DFT results

crystal, symmetry, method, result
N2 P1 V6, No. 149, PET-OMAD-S (machine-learned potential), unit-cell volume 103.5 Å³; number of formula units Z 1
Cu3Cr2IrO6, C2/m, r2SCAN meta-GGA, unit-cell volume 269.8 Å³; number of atoms in the cell 24
Gd1 H3, No. 194, r2SCAN meta-GGA, unit-cell volume (Z = 2) 80.14 Å³
As1 Ca4 Cl1 S1 Se1, No. 119, DFT-LDA, unit-cell volume (16 atoms) 379.4 Å³; volume per atom 23.71 Å³
Bi1 Sc3 Se2, No. 71, DFT (PBEsol), unit-cell volume 262.3 Å³; number of atoms in the cell 12; volume per atom 21.85 Å³
O4 W1 Zr1, No. 141, r2SCAN meta-GGA, unit-cell volume (24 atoms) 252.2 Å³
Pd1 Te1, No. 225, r2SCAN-L, unit-cell volume (Z = 4) 175.5 Å³; volume per atom 21.94 Å³
hexagonal Sc3In, -, r2SCAN+SOC, unit-cell volume (8 atoms) 185.6 Å³
Fe5 V12 Zr2, No. 166, DFT (PBE), unit-cell volume (hexagonal axes) 803.1 Å³; number of atoms in the cell 57
gamma''-FeN, -, DFT (PBEsol), unit-cell volume (8 atoms) 72.77 Å³; volume per atom 9.097 Å³
Ga1 Sc2 Zn1, No. 225, HSE06 hybrid DFT, unit-cell volume (Z = 4) 298.8 Å³; volume per atom 18.68 Å³
C2 Ge1 Zr1, No. 156, DFT (PBEsol), unit-cell volume 56.37 Å³; number of atoms in the cell 4
Bi2 C1, No. 123, r2SCAN+rVV10, unit-cell volume 315.7 Å³; number of atoms in the cell 12
Cu2 Ni1 Pt1, No. 123, r2SCAN meta-GGA, unit-cell volume (Z = 1) 48.96 Å³
Ge1 Hf1, No. 194, r2SCAN meta-GGA, unit-cell volume (Z = 2) 78.62 Å³
YAl3O6, R3, WC, unit-cell volume (hexagonal axes) 290.4 Å³; number of atoms in the cell 30